Simulation summary

## La6Ir3Sb [P21/m]
r²SCAN results
volume: 30.6 Å³ per atom

## lithium rhenium chloride Li$_2$ReCl$_6$ [No. 162]
rVV10 results
remark: not the ground state
volume: 21.5 Å³ per atom